Task: estimate the r²SCAN+rVV10 result for Bi₂Cu₂InO₄Se₂ in I4/mmm, no. 139.
Answer: zz component of the O electric-field-gradient tensor in its principal axis system -3.53 ×10²¹ V/m², (Vxx − Vyy)/Vzz at the O site 0.88, size of the O NMR quadrupolar coupling CQ 2.19 MHz, highest pure quadrupole resonance frequency of oxygen 0.589 MHz, zz component of the Se electric-field-gradient tensor in its principal axis system -4.72 ×10²¹ V/m² and (Vxx − Vyy)/Vzz at the Se site 0.00